Q: What does MS1 give for Tl2H2I3Br [Fmm2]?
A: The unit cell volume is 1107 Å³ and the number of formula units Z is 4.